crystal	method	result
C2/m TaSb2(001) on P63mc AlN(10-10), fit 2	r²SCAN+rVV10	shortest distance across 2.13 Å; interface dipole 0.336 eV
nickel monosilicide (001) on Cs2PtC2(10-10)	r²SCAN+rVV10	shortest distance across 2.32 Å; interface dipole 3.01 eV
P-6m2 MoP(10-10) on I41md NbP(001), fit 2	r²SCAN+rVV10	shortest distance across 2.51 Å
ditantalum nitride (10-10) on t-ZrO2(100), fit 2	r²SCAN+rVV10	shortest distance across 1.95 Å; interface dipole 1.38 eV
nickel monoboride (010) on arsenic trisulfide (010)	r²SCAN+rVV10	shortest distance across 2.28 Å; interface dipole 0.13 eV
TaRuSb(110) on BiAlO3(11-20)	r²SCAN+rVV10	shortest distance across 1.86 Å
Ti3InN(110) on hexagonal molybdenum disulfide (0001)	r²SCAN+rVV10	shortest distance across 2.32 Å; interface dipole -1.50 eV
ScPd3(100) on sodium octafluoroprotactinate(V) (001)	r²SCAN+rVV10	shortest distance across 2.02 Å; interface dipole 3.14 eV
gold(111) on sodium peroxide (10-10)	r²SCAN+rVV10	shortest distance across 2.38 Å; interface dipole 2.24 eV
tungsten monoboride (001) on CsS(011)	r²SCAN+rVV10	shortest distance across 3.56 Å; interface dipole 1.89 eV
beryllium(10-11) on zinc cyanamide (110)	r²SCAN+rVV10	shortest distance across 1.68 Å; interface dipole 0.00544 eV
osmium(0001) on RuAl2(001)	r²SCAN+rVV10	shortest distance across 2.69 Å; interface dipole 0.82 eV
Si3Ge(110) [diamond structure (100)] on CaMg2Sb2(0001)	r²SCAN+rVV10	shortest distance across 2.52 Å; interface dipole 1.17 eV
ditantalum nitride (11-2-1) on lead sulfide (110)	r²SCAN+rVV10	shortest distance across 2.44 Å
Fm-3m Ag(111) on P3121 BaZnO2(0001)	r²SCAN+rVV10	shortest distance across 2.25 Å; interface dipole 0.864 eV
Nb5Se4(100) on indium phosphide (110)	r²SCAN+rVV10	shortest distance across 2.68 Å; interface dipole -0.660 eV